Simulation summary

| compound | symmetry | case | functional | remark | result | expt. |
|---|---|---|---|---|---|---|
| Rb2PBr5 | I4mm | - | BLYP+D3(BJ) | - | theoretical bandgap 2.13 eV | - |
| R-Nb2O5 | C2/m | -2% uniaxial strain along [010] | evGW@r²SCAN | - | theoretical minimum vertical band gap 5.150 eV | unstrained Nb2O5 (orthorhombic, Pbam): band gap 3.5 eV |
| HfZrInC | P-6m2 | - | r²SCAN | - | shortest Hf–C bond length 2.26 Å; shortest Zr–C bond length 2.31 Å; shortest Hf–In bond length 3.14 Å; shortest Zr–In bond length 3.17 Å | - |
| LaAu2GaAl | I-4m2 | - | r²SCAN | - | DOS(E<sub>F</sub>) 0.44 per eV per atom | - |
| Ba<sub>3</sub>ZnON<sub>2</sub> | P4/mmm | V<sub>Zn</sub> center, under the most favorable growth conditions for the defect | r²SCAN with HSE06 band edges | - | formation energy for E<sub>F</sub> in the middle of the band gap 0.10 eV | - |
| BaMg2PtSi | I4mm | - | r²SCAN | - | C11 104 GPa; C12 21.2 GPa; C13 48.1 GPa; C33 97.0 GPa; C44 26.8 GPa; C66 24.7 GPa | - |
| Cs<sub>2</sub>Cu<sub>2</sub>SnSe<sub>4</sub> | Ibam | - | r²SCAN+rVV10 | - | formation energy from the elements -0.79 eV/atom | - |
| C<sub>14</sub>H<sub>13</sub>IN<sub>2</sub>PdS | P-1 | - | r²SCAN+rVV10 | - | V<sub>zz</sub> at the S nucleus -21.0 ×10²¹ V/m²; asymmetry parameter η of the S EFG tensor 0.69; magnitude of e²qQ/h at the S site 35.3 MHz; highest zero-field quadrupole resonance frequency of the S nuclei 19.0 MHz; V<sub>zz</sub> at the I nucleus 45.0 ×10²¹ V/m²; asymmetry parameter η of the I EFG tensor 0.33 | - |
| CuNiSe4 | C2/m | - | r²SCAN | - | DOS(E<sub>F</sub>) 0.38 per eV per atom | - |
| LuTaO<sub>4</sub> | P2/c | - | MACE-MPA-0 (machine-learned potential) | without LO-TO splitting | ω<sub>max</sub>(Γ) 790 cm-1 | - |
| CaScAl4 | F-43m | - | r²SCAN | - | average QTAIM atomic volume of Ca 13.6 Å3; average QTAIM atomic volume of Sc 13.9 Å3; average QTAIM atomic volume of Al 22.3 Å3 | - |
| LiCrCl<sub>4</sub> | Imma | - | r²SCAN+U | - | maximum phonon frequency 398 cm-1; highest long-wavelength LO phonon frequency ω<sub>LO</sub> 398 cm-1; average phonon wavenumber 211 cm-1; equivalent Debye temperature for the first phonon frequency moment 406 K; maximum phonon gap width Δω<sub>max</sub> 0 cm-1; E<sub>ZPE</sub> 39.3 meV atom⁻¹ | - |